MgSeO4 (magnesium selenate) in No. 63; MACE-MPA-0 (machine-learned potential); volume of the unit cell (Z = 4) 307.7 Å³; volume per atom 12.82 Å³
rock-salt zirconium carbide in No. 225; PET-OMat-S (machine-learned potential); volume of the unit cell (Z = 4) 104.5 Å³
Ag2Cu2CaBa in No. 164; PBEsol; unit-cell volume 138.0 Å³; number of atoms in the cell 6
FeV3ScO8 in No. 36; PBE+U; unit cell volume 599.6 Å³; number of formula units Z 4
RbPd4As2 in Cmmm; r²SCAN; volume of the unit cell 294.7 Å³; number of formula units Z 2
CuZrSiAs in No. 129; PET-OMat-S (machine-learned potential); unit cell volume (Z = 2) 130.3 Å³
AlInZnS4 in No. 82; r2SCAN+rVV10; unit cell volume 311.9 Å³; number of atoms in the cell 14
1T-zirconium diselenide in No. 164; vdW-DF2; cell volume V (Z = 1) 85.50 Å³
Ga5P2As3 in No. 119; PBE0; volume of the conventional unit cell (20 atoms) 436.5 Å³
AcLiPH in No. 129; PBEsol; unit cell volume (Z = 2) 141.5 Å³
hexagonal GST124 in No. 166; MACE-MPA-0 (machine-learned potential); unit cell volume (hexagonal axes, 21 atoms) 639.0 Å³
Zn3HgCdTe5 in No. 160; LDA; cell volume V (hexagonal axes) 902.0 Å³; number of formula units Z 3
ZnHgCd3Se5 in No. 9; Stillinger-Weber (force field); unit-cell volume (40 atoms) 1069 Å³; volume per atom 26.73 Å³
Rh7W in No. 65; r²SCAN; volume of the conventional unit cell 668.6 Å³; number of formula units Z 6; volume per atom 13.93 Å³
Al2PAs in No. 8; GFN1-xTB (tight binding); cell volume 343.2 Å³; number of formula units Z 4; volume per atom 21.45 Å³
BiFr4AsN4 in No. 42; PBEsol; unit cell volume (Z = 4) 1377 Å³
Ni2RhLi2C2 in No. 55; PBE; cell volume 135.4 Å³; number of formula units Z 2
PbSrP in No. 187; PET-OMat-S (machine-learned potential); unit-cell volume (3 atoms) 89.48 Å³; volume per atom 29.83 Å³
AgBi2 in I4/mmm; PET-MAD-S 1.6 (machine-learned potential); unit cell volume 162.5 Å³; number of atoms in the cell 6
SnPdU in No. 191; PET-OMat-S (machine-learned potential); unit-cell volume (6 atoms) 125.5 Å³
Ba3WS6 in Fm-3m; PET-OMAD-S (machine-learned potential); cell volume 1133 Å³; number of atoms in the cell 40; volume per atom 28.31 Å³
PdCu3Ni2Co2 in No. 25; SevenNet-l3i5 (machine-learned potential); unit cell volume 94.38 Å³; number of formula units Z 1
kagome Sn2Fe3; B3LYP; unit-cell volume (hexagonal axes, Z = 6) 543.6 Å³
HgMoRb2F6 in No. 225; PBEsol; volume of the conventional unit cell 883.4 Å³; number of formula units Z 4